DFT results

Rh3Si2Y [#74]
functional: r²SCAN
bulk resistivity at room temperature: 23.0 μΩ-cm

C2InTeZr4 [#187]
functional: r²SCAN
reflectivity for light of wavelength 450 nm: 38 %
reflectivity for light of wavelength 550 nm: 48 %
reflectivity for light of wavelength 633 nm: 48 %
reflectivity for light of wavelength 650 nm: 48 %